First-principles data

NiSi(BO3)2 [R-3], temperature: 300 by r2SCAN+U => relative weight of four-phonon processes in the scattering of heat-conducting phonons at 300 K (r2SCAN+U Boltzmann transport) 3.0 %, Λ50 (r2SCAN+U phonon BTE, 300 K) 54.0 nm